First-principles data

Crystal & Symmetry & System & Theory & Remark & Result \\
\hline
ordered BaTe0.2S0.8 & C2/m & - & r2SCAN and r2SCAN+rVV10 & - & static dielectric constant ε0 13.1 \\
Ca5In & P4/mmm & - & HSE06 & - & DOS within ~0.4 eV of EF 0.711 states/eV per atom \\
Zr6Zn5In & Immm & - & r2SCAN & - & unscreened plasma frequency 2.45 eV; √⟨v_F²⟩ 2.83 ×10⁵ m/s; resistivity–mean free path product (ρλ) 25.9 ×10⁻¹⁶ Ω m²; ħω_p,min 2.06 eV; maximum Drude plasma frequency 2.72 eV; resistivity scaling figure of merit ρλ for the best axis 21.3 ×10⁻¹⁶ Ω m² \\
ZnIn3 & Pnma & - & r2SCAN & - & reflectance (λ = 450 nm) 87 %; reflectance (λ = 550 nm) 88 %; reflectance (λ = 633 nm) 88 %; reflectance (λ = 650 nm) 88 % \\
substitutional Te on the Si site at the C49-TiSi2(131)/Si(111) interface & - & 1.3·10¹⁴ at./cm² & r2SCAN & an idealized interface; this method failed its lab check & total energy with the impurity replacing Si in the interior of Si minus that with it at the main interface site 2.15 eV; energy change on moving the solute from the main interface site to a substitutional site in the 6th Si atomic layer 1.89 eV; substitutional impurity energy in the third atomic plane of silicon, referenced to the principal interface site 0.37 eV; relative energy E_rel on a lattice site in the 1st atomic plane of Si (main interface site taken as zero) 0.00 eV; E(X_Si, first atomic layer of C49-TiSi2) − E(X, main interface site) 0.36 eV; segregation-profile energy at the Si site in the bulk-like region of C49-TiSi2, zero at the main interface site 2.33 eV \\
SrLa4Y3Se8 & R-3m & - & r2SCAN+rVV10 & - & unscreened plasma frequency 4.31 eV; √⟨v_F²⟩ 6.01 ×10⁵ m/s; resistivity–mean free path product (ρλ) 17.2 ×10⁻¹⁶ Ω m²; ħω_p,min 4.28 eV; maximum Drude plasma frequency 4.36 eV; resistivity scaling figure of merit ρλ for the best axis 16.8 ×10⁻¹⁶ Ω m² \\
Rb3AuS2 & R-3c & - & r2SCAN+rVV10 & - & abs(CQ) for S 17.2 MHz; highest-frequency S NQR line 8.62 MHz \\
Sn5S6 (110) & C2/m & top layer S, then Sn and S & r2SCAN+rVV10 & - & shift of the outer S atoms toward the vacuum, relative to the slab midplane -0.31 angstrom \\